Calculated properties

crystal & symmetry & theory & remark & result \\
\hline
amorphous Ni50W30B20 & - & r²SCAN & a learned potential made the glass; this method failed its lab check & total thermal conductivity at 600 K 9.99 W m-1 K-1 \\
ordered Sr0.5Ca0.5Cl2 & P4/mmm & DSH & - & theoretical energy band gap 7.98 eV \\